* Ni2CoW2Si4 (Imm2, orthorhombic): r²SCAN unit cell volume 250.9 Å³, number of atoms in the cell 18